La5ThTl2 (P4/mmm) / PBEsol / unit cell volume (Z = 1) 242.8 Å³ / volume per atom 30.35 Å³